First-principles data

Crystal; Method; Remark; Minimum thermal conductivity κ_min at 300 K from the Cahill model [W/m-K]; High-temperature k_min from the Cahill model [W/m-K]; Longitudinal speed of sound [km/s]; Transverse sound speed c_T [km/s]
a-Si0.677C0.323:H (35 at.% H, density 1.864 g/cm³); r2SCAN+rVV10; "a learned potential made the glass; the alloy has partly unmixed"; 1.1; 1.4; 6.34; 3.78
a-Ge–Te–S (16 at.% Ge, 34 at.% Te and 50 at.% S); r2SCAN+rVV10; "a learned potential made the glass; its conductivities tend to be high"; 0.28; 0.29; 2.40; 1.30
amorphous Si15Ge6Se54Te25; r2SCAN+rVV10; "a learned potential made the glass; its conductivities tend to be high"; 0.23; 0.24; 2.08; 1.12
a-Hf-Ba-Si-La-O-N (cation ratio Hf:Ba:Si:La = 50:24:18:8, N/(N+O) = 0.42); r2SCAN+rVV10; a learned potential made the glass; 0.73; 0.79; 4.30; 2.24
a-Ge–As–Se (19 at.% Ge, 17 at.% As and 64 at.% Se); r2SCAN+rVV10; "a learned potential made the glass; its conductivities tend to be high"; 0.24; 0.24; 2.09; 1.10
amorphous Sn15Ge14Te71; r2SCAN+rVV10; "a learned potential made the glass; its conductivities tend to be high"; 0.24; 0.24; 2.27; 1.19
amorphous Sb22Ge21As19Se38; r2SCAN+rVV10; "a learned potential made the glass; its conductivities tend to be high"; 0.32; 0.32; 2.59; 1.43
amorphous Si69Mg23B8 oxynitride with 5% N; r2SCAN+rVV10; a learned potential made the glass; 1.1; 1.3; 5.96; 3.51
a-Ta0.43Al0.23Zr0.18Hf0.16Ox; r2SCAN+rVV10; a learned potential made the glass; 0.91; 1.0; 4.71; 2.57
a-Zr0.65Ti0.22Bi0.13Ox; r2SCAN+rVV10; a learned potential made the glass; 1.0; 1.1; 5.53; 2.82
a-SiMgOx (Si:Mg = 87:13); r2SCAN+rVV10; "a learned potential made the glass; the cells have voids"; 1.0; 1.2; 5.70; 3.40
a-Zr0.56Ti0.23Al0.21Ox; r2SCAN+rVV10; a learned potential made the glass; 1.1; 1.3; 6.07; 3.17
amorphous Sn6Se94; r2SCAN+rVV10; "a learned potential made the glass; its conductivities tend to be high"; 0.22; 0.23; 1.96; 1.03
a-Ge–Si–Te–Se (6 at.% Ge, 10 at.% Si, 49 at.% Te and 35 at.% Se); r2SCAN+rVV10; "a learned potential made the glass; the alloy has partly unmixed; its conductivities tend to be high"; 0.23; 0.23; 2.12; 1.14
a-Ge–Sb–Te (34 at.% Ge, 19 at.% Sb and 47 at.% Te); r2SCAN+rVV10; "a learned potential made the glass; its conductivities tend to be high"; 0.29; 0.29; 2.50; 1.38
a-B–N (73 at.% B and 27 at.% N, density 2.450 g/cm³); r2SCAN+rVV10; a learned potential made the glass; 1.9; 3.9; 12.4; 7.55
amorphous Ta52Ba19Ti17Nb12 oxide; r2SCAN+rVV10; a learned potential made the glass; 0.74; 0.79; 4.05; 2.19
a-Al-Hf-O-N (cation ratio Al:Hf = 80:20, N/(N+O) = 0.5); r2SCAN+rVV10; a learned potential made the glass; 1.3; 1.6; 6.98; 3.85
a-Sn0.66Mg0.25Si0.09Ox; r2SCAN+rVV10; a learned potential made the glass; 1.0; 1.1; 5.35; 2.85
amorphous Hf64Sc28Al8 oxynitride with 22% N; r2SCAN+rVV10; a learned potential made the glass; 0.98; 1.1; 5.26; 2.75
a-Al-Si-O-N (cation ratio Al:Si = 76:24, N/(N+O) = 0.48); r2SCAN+rVV10; a learned potential made the glass; 1.5; 2.1; 8.88; 5.02
an amorphous solid of 48.0% SiO2, 52.0% PbO by moles; r2SCAN+rVV10; a learned potential made the glass; 0.52; 0.54; 2.99; 1.64
amorphous Nb27Te73 oxide; r2SCAN+rVV10; a learned potential made the glass; 0.66; 0.69; 3.54; 2.06
a-Hf-Al-O-N (cation ratio Hf:Al = 80:20, N/(N+O) = 0.48); r2SCAN+rVV10; a learned potential made the glass; 0.94; 1.1; 4.98; 2.60
amorphous silicon-nitrogen (81 at.% Si and 19 at.% N, density 2.289 g/cm³); r2SCAN+rVV10; a learned potential made the glass; 1.1; 1.4; 7.77; 4.73
amorphous silicon-boron-carbon (5 at.% Si, 20 at.% B and 75 at.% C, density 2.945 g/cm³); r2SCAN+rVV10; a learned potential made the glass; 1.9; 4.6; 14.0; 8.41
a-Si0.811B0.189:H (5 at.% H, density 2.435 g/cm³); r2SCAN+rVV10; a learned potential made the glass; 1.2; 1.5; 8.12; 4.59
a-Ge–As–Sb–Se (9 at.% Ge, 24 at.% As, 21 at.% Sb and 46 at.% Se); r2SCAN+rVV10; "a learned potential made the glass; its conductivities tend to be high"; 0.28; 0.29; 2.35; 1.27
amorphous Ge31Te50Se19; r2SCAN+rVV10; "a learned potential made the glass; its conductivities tend to be high"; 0.25; 0.25; 2.22; 1.22
a-Ta0.51Hf0.49Ox; r2SCAN+rVV10; a learned potential made the glass; 0.82; 0.89; 4.25; 2.29
a-Ge–Te–Se (22 at.% Ge, 55 at.% Te and 23 at.% Se); r2SCAN+rVV10; "a learned potential made the glass; its conductivities tend to be high"; 0.24; 0.24; 2.17; 1.15
a-Ti0.6Nb0.26Hf0.14Ox; r2SCAN+rVV10; a learned potential made the glass; 1.1; 1.2; 5.54; 2.95